First-principles data

r2SCAN with the gap of HSE06, with independent particles run on Li5AgIn4Al2Te12 (space group I-4), gap: HSE06, wavelength: 248, period: 100, width: 27, height: 150 finished: film's refractive index n at 248 nm = 2.80, film's extinction coefficient k at 248 nm = 1.56